{"compound": "Ba2FeO4", "space_group": "#139", "method": "r2SCAN+U", "energy above hull [meV/atom]": 9, "states at Fermi level [per eV per atom]": 0.08, "unenhanced Sommerfeld coefficient [mJ/(mol K²)]": 1.40, "density [g/cm³]": 6.22}